DFT results

| Compound | Space group | Functional | Remark | Result |
|---|---|---|---|---|
| amorphous Sn$_{0.38}$Zn$_{0.34}$Ga$_{0.28}$O$_{1.52}$ | - | r2SCAN+rVV10 | a learned potential made the glass | mean Born charge (Ga) 3.02 e; mean Born charge (O) -2.05 e; mean Born charge (Sn) 4.00 e; mean Born charge (Zn) 2.21 e |
| tetragonal AgIn$_5$Te$_4$S$_4$ | P-42m, tetragonal | r2SCAN+rVV10 | - | net magnetic moment 0.0 μB/atom |